Simulation summary

Ca3Bi4 (space group I-43d)
functional: r²SCAN+rVV10
volume of the unit cell (Z = 4): 892.6 Å³
volume per atom: 31.88 Å³

Pt3NiAl4 (space group P4/mmm)
functional: optB88-vdW
volume of the unit cell: 113.0 Å³
number of formula units Z: 1

Rh2PtSn (space group P4/mmm)
functional: r2SCAN meta-GGA
volume of the unit cell: 61.84 Å³
number of atoms in the cell: 4

HgBe7Te8 (space group P1)
functional: r2SCAN meta-GGA
volume of the unit cell (16 atoms): 384.2 Å³

In3PAs2 (space group Imm2)
functional: DFT-LDA
volume of the unit cell (Z = 2): 320.4 Å³
volume per atom: 26.70 Å³

RuCo3GeSi3 (space group R3)
functional: MACE-MPA-0 (machine-learned potential)
volume of the unit cell (hexagonal axes, 24 atoms): 283.0 Å³
volume per atom: 11.79 Å³

AgCuCr2Se4 (space group Cm)
functional: MACE-MPA-0 (machine-learned potential)
volume of the unit cell (16 atoms): 332.6 Å³

Tb2Ta2C3 (space group R-3m)
functional: r2SCAN meta-GGA
volume of the unit cell (hexagonal axes, 21 atoms): 319.6 Å³

LaPtGa2Al4 (space group P4/mmm)
functional: GGA-PBEsol
volume of the unit cell (8 atoms): 148.8 Å³
volume per atom: 18.60 Å³

InGa3As3Sb (space group P3m1)
functional: HSE06 hybrid DFT
volume of the unit cell: 206.5 Å³
number of atoms in the cell: 8

CaZn2O3 (space group Immm)
functional: GGA-PBEsol
volume of the unit cell: 136.8 Å³
number of atoms in the cell: 12
volume per atom: 11.40 Å³

Ag2BiGaO4 (space group P-3m1)
functional: MACE-MPA-0 (machine-learned potential)
volume of the unit cell (8 atoms): 124.0 Å³

PdGa2Br4Cl2 (space group I4/mmm)
functional: GGA-PBEsol
volume of the unit cell: 458.0 Å³
number of formula units Z: 2

LiTa2O4(AsO4) (space group P1)
functional: r2SCAN meta-GGA
volume of the unit cell (Z = 2): 321.4 Å³

Ba4RhAg2 (space group C2/m)
functional: r2SCAN meta-GGA
volume of the unit cell (Z = 2): 543.3 Å³

Cs2CaGeCl6 (space group Fm-3m)
functional: HSE12
volume of the unit cell: 1248 Å³
number of atoms in the cell: 40